Q: What does LDA give for Ta3W2 [R-3m]?
A: The unit cell volume (hexagonal axes) is 245.2 Å³, the number of formula units Z is 3 and the volume per atom is 16.35 Å³.

Q: What does AM05 give for Ti2NbWCu2 [P4mm]?
A: The unit cell volume (Z = 1) is 88.16 Å³ and the volume per atom is 14.69 Å³.